Calculated properties

- B2 CoHf [Pm-3m, cubic]: HSE12 volume of the unit cell (2 atoms) 33.30 Å³
- SrPdGa [Pbcm]: DFT-r2SCAN cell volume V (Z = 4) 272.6 Å³
- rhombohedral Sc₄NiPd₂Zn [R-3m, rhombohedral]: DFT-PBEsol unit cell volume (hexagonal axes) 409.4 Å³, number of formula units Z 3
- monoclinic MgCd₃S₂Te₂ [Pm, monoclinic]: PET-OMAD-S (machine-learned potential) unit-cell volume 229.7 Å³, number of formula units Z 1, volume per atom 28.71 Å³
- orthorhombic Cs₄Ge(P₂Se₆)₂ [Pca2₁, orthorhombic]: r2SCAN+D3 unit cell volume (84 atoms) 2692 Å³
- orthorhombic RuCuAl₂ [Cmme, orthorhombic]: MS0 unit-cell volume (Z = 4) 210.1 Å³
- monoclinic La₃Sc [C2/m, monoclinic]: DFT-r2SCAN cell volume V (8 atoms) 269.1 Å³
- trigonal PbHgSSe [P3m1, trigonal]: MS-B86bl unit cell volume 132.7 Å³, number of atoms in the cell 4
- hexagonal FeSbS₂Te₂ [P-6m2, hexagonal]: rev-vdW-DF2 conventional cell volume (6 atoms) 133.6 Å³
- tetragonal Fe₅Co₄Pt [P4/mmm, tetragonal]: EAM (force field) (remark: doubtful: it relaxed to a cell whose proportions differ from the given one's by over 8%) conventional cell volume (10 atoms) 114.8 Å³, volume per atom 11.48 Å³
- PtPd4Bi [C2/m]: MACE-MPA-0 (machine-learned potential) unit-cell volume (Z = 2) 203.1 Å³
- orthorhombic Pb₅ZrTi₄O₁₅ [Cmm2, orthorhombic]: DFT-r2SCAN volume of the unit cell (50 atoms) 669.5 Å³